Computed values

| Crystal | Symmetry | Theory | ħω_ph at 50% of cumulative ρ(77 K) [meV] |
|---|---|---|---|
| In7Mg | Fm-3m | DFT-r2SCAN | 5.8 |
| CuS2 | Pnnm | DFT-r2SCAN | 14 |
| YRhAl | Pnma | DFT-r2SCAN | 12 |
| Pt5SbY | P4/mmm | DFT-r2SCAN | 9.4 |
| Al3Ge2PtSc3 | P-62m | DFT-r2SCAN | 15 |
| L12 Ni3Sn | Pm-3m | PBEsol with spin–orbit coupling | 16 |